DFT results

Zr<sub>2</sub>AsTe<sub>2</sub> (2L)
functional: r2SCAN+rVV10
interlayer normal stiffness: 52.3 GPa/nm
interfacial shear stiffness: 19.3 GPa/nm
interlayer gap between outermost atomic planes: 3.25 Å